Calculated properties

crystal & symmetry & method & result \\
\hline
WIrPt$_2$ & I-4m2 & r2SCAN & unit-cell volume 119.6 Å³; number of atoms in the cell 8 \\
V$_5$Pd & Cmmm & rev-vdW-DF2 & volume of the conventional unit cell (12 atoms) 161.2 Å³ \\
MgTa$_2$Mn & P4/nmm & r2SCAN & conventional cell volume (Z = 20) 1382 Å³ \\
PdBr$_4$ & I4$_1$md & r2SCAN & unit cell volume (20 atoms) 544.2 Å³ \\
TiNi$_2$Al$_3$ & P-3m1 & PBEsol & conventional cell volume 79.77 Å³; number of formula units Z 1; volume per atom 13.30 Å³ \\
PbC2N2S2 & C2/c & PET-OMAD-S (machine-learned potential) & unit cell volume (28 atoms) 516.5 Å³ \\
Cs$_2$MoCl$_6$ & Fm-3m & r2SCAN+U+rVV10 & unit-cell volume (36 atoms) 1060 Å³ \\
Ta2WIr & Fm-3m & LDA & unit cell volume (Z = 4) 253.0 Å³; volume per atom 15.81 Å³ \\
C$_5$H$_5$ClISb & P2$_1$/m & r2SCAN+D3(BJ) & conventional cell volume (26 atoms) 450.9 Å³ \\
CdTe & Pnma & HSE06+D3(BJ) & unit-cell volume 250.8 Å³; number of atoms in the cell 8 \\
L21 LuAu$_2$In & - & PET-OMat-S (machine-learned potential) & volume of the unit cell 328.3 Å³; number of formula units Z 4 \\
Li2AgAsSeS3 & Cm & PBEsol & volume of the conventional unit cell (16 atoms) 336.2 Å³; volume per atom 21.02 Å³ \\
In$_2$SnS$_5$ & Cm & r2SCAN+rVV10 & unit cell volume (128 atoms) 2979 Å³ \\
LaB$_{12}$Si & P4/mmm & PBEsol & unit cell volume 140.2 Å³; number of atoms in the cell 14; volume per atom 10.02 Å³ \\
InB3N4 & P-43m & PBEsol & unit cell volume (8 atoms) 63.72 Å³ \\
Pb$_3$MgSeS$_3$ & I-43m & r2SCAN+rVV10 & conventional cell volume 1590 Å³; number of atoms in the cell 64 \\
BaGa2GeTe5 & P-1 & r2SCAN & cell volume 2588 Å³; number of formula units Z 8 \\
NbZn & P4/mmm & PBEsol & unit cell volume 31.03 Å³; number of atoms in the cell 2 \\
Zr$_5$AlC$_2$ & P-6m2 & PET-OMAD-S (machine-learned potential) & unit cell volume 140.3 Å³; number of formula units Z 1 \\
NiSn$_4$ & P3$_1$21 & BEEF-vdW & unit cell volume 361.7 Å³; number of atoms in the cell 15; volume per atom 24.12 Å³ \\
GaB$_4$P$_4$Sb & I-4 & PBEsol & volume of the unit cell 282.1 Å³; number of atoms in the cell 20; volume per atom 14.11 Å³ \\
RuCo4Si10 & I4/mmm & PBE & volume of the unit cell (Z = 2) 397.7 Å³ \\
rhombohedral Rb4Y3USe8 & R-3m & r2SCAN+rVV10 & cell volume V (hexagonal axes, Z = 3) 1471 Å³ \\
Ba2Sr2As3 & I213 & r2SCAN & unit cell volume 916.4 Å³; number of formula units Z 4 \\